r2SCAN run on tetragonal InNbPt₆ [P4/mmm], neutral point defect V_In, 32-atom supercell finished: mean outward relaxation of the nearest neighbours around the defect = -0.046 Å, maximum displacement of a host atom from its unrelaxed position = 0.049 Å
PBEsol run on tetragonal CoNi₆Sb [P4/mmm], neutral point defect V_Ni (next to 8 Ni and 4 Sb), 32-atom supercell finished: mean outward relaxation of the nearest neighbours around the defect = -0.023 Å, maximum displacement of a host atom from its unrelaxed position = 0.075 Å
r2SCAN run on tetragonal PtRh [I4₁/amd], neutral point defect Pt_Rh, 32-atom supercell finished: mean outward relaxation of the nearest neighbours around the defect = 0.019 Å, maximum displacement of a host atom from its unrelaxed position = 0.023 Å
r2SCAN run on orthorhombic CaMg₂Pt [Pnma], neutral point defect Ca_Pt, 32-atom supercell finished: mean outward relaxation of the nearest neighbours around the defect = 0.265 Å, maximum displacement of a host atom from its unrelaxed position = 0.450 Å
r2SCAN run on tetragonal Ba₃O₄Pt [I4/mmm], neutral point defect V_Pt, 32-atom supercell finished: mean outward relaxation of the nearest neighbours around the defect = 0.144 Å, maximum displacement of a host atom from its unrelaxed position = 2.258 Å
r2SCAN run on cubic Re₇Si₆U₄ [Im-3m], neutral point defect V_U, 34-atom supercell finished: mean outward relaxation of the nearest neighbours around the defect = -0.107 Å, maximum displacement of a host atom from its unrelaxed position = 0.150 Å
PBEsol run on tetragonal LaMnNP [P4/nmm], neutral point defect V_La, 32-atom supercell finished: mean outward relaxation of the nearest neighbours around the defect = 0.109 Å, maximum displacement of a host atom from its unrelaxed position = 0.113 Å